Simulation summary

formula & space group & method & result \\
\hline
monoclinic Er3TlTe2 & C2/m, #12 & r2SCAN+rVV10 & cell volume (Z = 4) 681.6 Å³ \\
HfOsAs & P-62m & r2SCAN meta-GGA & cell volume 146.2 Å³; number of atoms in the cell 9 \\
monoclinic Ga3AlSe4Te2 & Cm, #8 & PET-OMAD-S+D3(BJ) (machine-learned potential) & cell volume 502.7 Å³; number of formula units Z 2 \\
cubic CrSb3 & Im-3, #204 & r2SCAN+rVV10 & cell volume (Z = 8) 853.8 Å³; volume per atom 26.68 Å³ \\
sulvanite copper niobium sulfide & - & r2SCAN+rVV10 & cell volume 161.0 Å³; number of formula units Z 1; volume per atom 20.13 Å³ \\
cubic BiGaZn & F-43m, #216 & r2SCAN meta-GGA & cell volume 289.7 Å³; number of formula units Z 4 \\
Lu2N & R-3m & rVV10 & cell volume (hexagonal axes) 341.0 Å³; number of atoms in the cell 18; volume per atom 18.95 Å³ \\
cubic Hf3MgP4 & Pm-3m, #221 & r2SCAN meta-GGA & cell volume (8 atoms) 144.8 Å³ \\
orthorhombic ZrSi2O6 & C222, #21 & SevenNet-0 (machine-learned potential) & cell volume (18 atoms) 318.1 Å³ \\
anti-K2NiF4-type Bi2Ba4O & - & HSE06 hybrid DFT & cell volume 523.1 Å³; number of atoms in the cell 14 \\
tetragonal yttrium tantalate & I-4m2, #119 & HSE06 hybrid DFT & cell volume 175.6 Å³; number of atoms in the cell 12 \\
hexagonal GdBrF & P6_3mc, #186 & r2SCAN+rVV10 & cell volume 130.1 Å³; number of atoms in the cell 6 \\
AlRuO4 & Cmmm & r2SCAN meta-GGA & cell volume (12 atoms) 117.2 Å³ \\
LiAgC2 & P-6m2 & PET-OMAD-S (machine-learned potential) & cell volume 64.31 Å³; number of atoms in the cell 4; volume per atom 16.08 Å³ \\
orthorhombic BaLiI3 & Cmcm, #63 & r2SCAN meta-GGA & cell volume 742.2 Å³; number of atoms in the cell 20 \\
cubic In2PdRh & Fm-3m, #225 & r2SCAN meta-GGA & cell volume 271.2 Å³; number of formula units Z 4; volume per atom 16.95 Å³ \\
iridium & - & GGA-PBE & cell volume (4 atoms) 57.78 Å³; volume per atom 14.44 Å³ \\
cubic GaZnRhMg & F-43m, #216 & GGA-PBEsol & cell volume (Z = 4) 232.0 Å³ \\
orthorhombic GaHg2AgSe2S2 & Fmm2, #42 & r2SCAN meta-GGA & cell volume 812.2 Å³; number of formula units Z 4; volume per atom 25.38 Å³ \\
cubic Ni5Mn3 & Im-3m, #229 & GGA-PBEsol & cell volume (16 atoms) 182.0 Å³; volume per atom 11.37 Å³ \\
monoclinic C9H4N3OSTl & P2_1/c, #14 & r2SCAN+rVV10 & cell volume (76 atoms) 950.8 Å³ \\
trigonal BeSrSbH & P3m1, #156 & HSE06 hybrid DFT & cell volume 75.98 Å³; number of atoms in the cell 4 \\
Al2GaN2As & P3m1 & HSE06 hybrid DFT & cell volume (Z = 1) 83.04 Å³ \\
orthorhombic ZnHfErSi2 & Pmmn, #59 & r2SCAN meta-GGA & cell volume (Z = 2) 177.7 Å³ \\
Pd4Sn & P2/m & HSE06 hybrid DFT & cell volume 87.10 Å³; number of formula units Z 1 \\
Sc2ZrO2S2 & P63/mmc & r2SCAN meta-GGA & cell volume 207.5 Å³; number of atoms in the cell 14 \\
monoclinic NbTaScYO8 & P2, #3 & MACE-MPA-0 (machine-learned potential) & cell volume 151.6 Å³; number of atoms in the cell 12; volume per atom 12.64 Å³ \\
monoclinic Pt3CoSi4 & Pm, #6 & PET-OMat-S (machine-learned potential) & cell volume (8 atoms) 115.0 Å³; volume per atom 14.38 Å³ \\
orthorhombic TiWSiN & Pmm2, #25 & PET-MAD-S 1.6 (machine-learned potential) & cell volume (Z = 1) 50.95 Å³; volume per atom 12.74 Å³ \\
orthorhombic VIn2Br5 & Fmm2, #42 & r2SCAN+U+rVV10 & cell volume 1107 Å³; number of formula units Z 4 \\
wurtzite aluminum phosphide & P6_3mc, #186 & r2SCAN+rVV10 & cell volume (Z = 2) 81.84 Å³ \\
SnTe2 & P-3m1 & GGA-PBEsol & cell volume 90.39 Å³; number of atoms in the cell 3 \\